{"formula": "SrCaSn", "sg": "P4/nmm", "xc": "r²SCAN", "mean Bader effective charge Q_B of Sr [e]": 1.34, "mean Bader effective charge Q_B of Ca [e]": 1.28, "mean Bader effective charge Q_B of Sn [e]": -2.62}
{"formula": "CaY2S4", "sg": "Pnma", "case": "H_i center", "xc": "HSE06", "transition level (+1/−1) above E_v [eV]": 1.95, "transition level (+1/−1) below E_c [eV]": 0.51}
{"formula": "La6Au2In", "sg": "Immm", "xc": "r²SCAN", "cell volume per atom [Å^3/atom]": 33}
{"formula": "Na3PaTi2S6", "sg": "C2/m", "xc": "r²SCAN shifted to the HSE06 gap", "refractive index at 589 nm in a direction 31° from the b axis": 2.12, "RI at 589 nm (9° from the c axis)": 2.35, "principal refractive index at 589 nm (31° from a)": 3.47}
{"formula": "MgNiF4", "sg": "I41md", "case": "at 600 K", "xc": "r²SCAN+U", "frequency at which the normalised accumulated lattice thermal conductivity for 100 nm crystallites reaches 50% [cm-1]": 113, "frequency at which the normalised accumulated lattice thermal conductivity for 100 nm crystallites reaches 90% [cm-1]": 268}
{"formula": "BiHfTaO6", "sg": "P-31c", "xc": "r²SCAN shifted to the HSE06 gap", "ordinary refractive index at 589 nm": 2.30, "refractive index for 589 nm light polarised parallel to the c-axis": 2.24}
{"formula": "Y4Si2C", "sg": "C2/m", "xc": "r²SCAN", "elastic stiffness constant C44 [GPa]": 75.0, "elastic stiffness constant C55 [GPa]": 74.4, "elastic stiffness constant C66 [GPa]": 69.3, "elastic stiffness constant C15 [GPa]": 0.2, "elastic stiffness constant C25 [GPa]": -3.7, "elastic stiffness constant C35 [GPa]": 8.5}
{"formula": "Y4CoRh3", "sg": "P4/mmm", "xc": "r²SCAN", "elastic stiffness constant C11 [GPa]": 167, "elastic stiffness constant C12 [GPa]": 79.1, "elastic stiffness constant C13 [GPa]": 68.1, "elastic stiffness constant C33 [GPa]": 168, "elastic stiffness constant C44 [GPa]": 39.7, "elastic stiffness constant C66 [GPa]": 40.8}
{"formula": "Mg2RhAu6", "sg": "C2/m", "xc": "r²SCAN", "unscreened plasma energy of the conduction electrons [eV]": 5.73, "minimum Drude plasma frequency over polarization directions [eV]": 5.12, "negative of the ratio of the real to the imaginary part of the permittivity at 633 nm": 0.42, "solar energy absorption of an opaque layer [%]": 34, "daylight transmittance of a 10 nm film [%]": 25, "hyperbolic bandwidth [eV]": 0.00}
{"formula": "ScCu2GaO4", "sg": "P-3m1", "case": "at p = 12 GPa", "xc": "r²SCAN", "lattice parameter a [angstrom]": 3.005, "c-axis lattice parameter [angstrom]": 11.36, "ρ_calc [g/cm^3]": 5.718, "average nearest-neighbour interatomic distance [angstrom]": 1.861, "shortest O–neighbor distance in the first coordination shell [angstrom]": 1.803, "maximum distance from O to its first-shell neighbors [angstrom]": 1.987}
{"formula": "Zn2CrN3", "sg": "Cmc21", "case": "(010) surface", "xc": "r²SCAN", "specific surface energy [J m-2]": 1.2}
{"formula": "Ga9Ge32Se59 glass", "xc": "HSE06", "remark": "a learned potential made the glass", "theoretical band gap excluding tail states [eV]": 2.114}
{"formula": "Pd3S2", "sg": "R32", "xc": "r²SCAN", "mean Bader effective charge Q_B of Pd [e]": 0.26, "mean Bader effective charge Q_B of S [e]": -0.39}
{"formula": "Mg14FeSn", "sg": "P-6m2", "xc": "r²SCAN", "total magnetic moment per atom [Bohr magnetons per atom]": 0.2}
{"formula": "GeSnS3Se", "sg": "Pm", "xc": "r²SCAN+D3(BJ)", "lowest optical phonon frequency at Γ (imaginary shown as negative) [cm-1]": 86.49}
{"formula": "rock-salt hafnium mononitride", "sg": "Fm-3m", "case": "(110)-oriented surface, terminated by a half-occupied layer of HfN, with HfN beneath", "xc": "r²SCAN", "specific surface energy [J m-2]": 2.3}
{"formula": "AlC6As", "sg": "P6_3mc", "xc": "TASK", "theoretical TASK band gap indirectness (E_dir − E_g) [eV]": 0.00}
{"formula": "In(NO3)3", "sg": "Cc", "xc": "r²SCAN", "centre wavenumber of the strongest Raman band [cm-1]": 1094, "percentage contribution of the strongest mode to the total integrated Raman intensity": 11, "scattering efficiency of the strongest Raman line [×10⁻⁹ per cm per sr]": 41, "total Raman scattering efficiency [×10⁻⁹ per cm per sr]": 380, "isotropic average of the electronic dielectric tensor": 2.32}
{"formula": "MgBiSbF8", "sg": "Cm", "xc": "HSE06+D3(BJ)", "remark": "without LO-TO splitting", "highest Γ-point phonon frequency [cm-1]": 550}
{"formula": "Sb4S3", "sg": "R-3m", "case": "(0001)-oriented surface, S-terminated, with Sb beneath", "xc": "r²SCAN+rVV10", "specific surface energy [J m-2]": 0.1}
{"formula": "CaPt3Cu2", "sg": "P6/mmm", "xc": "r²SCAN", "elastic stiffness constant C11 [GPa]": 254, "elastic stiffness constant C12 [GPa]": 112, "elastic stiffness constant C13 [GPa]": 100, "elastic stiffness constant C33 [GPa]": 275, "elastic stiffness constant C44 [GPa]": 58.1}
{"formula": "Cu3In2GaSe6", "sg": "C2", "case": "(20-1) surface, ending in Se over Cu3In3Se4, from the bulk band edges", "xc": "HSE06", "conduction band minimum below the vacuum level [eV]": 4.6}
{"formula": "Au4GeP10", "sg": "R3m", "xc": "r²SCAN", "first-neighbor distance r(P–P) [angstrom]": 2.17, "Au–P nearest-neighbor distance [angstrom]": 2.37, "Ge–P nearest-neighbor distance [angstrom]": 2.65}
{"formula": "Pd15PtBi4", "sg": "P4/mmm", "xc": "r²SCAN", "CIELAB lightness": 85, "color coordinate a*": -1, "CIE b*": 2, "CIE 1976 a,b chroma": 2}